{"formula": "In3AsP2", "sg": "Cc", "xc": "a calculation of effective masses (r2SCAN on HSE06's structure, without spin-orbit coupling)", "energy separation to the next band at the valence band maximum [eV]": 0.01}